| formula | space group | functional | net moment [μB/formula unit] |
|---|---|---|---|
| LiSc2O3 | Cmmm | r2SCAN | 0.00 |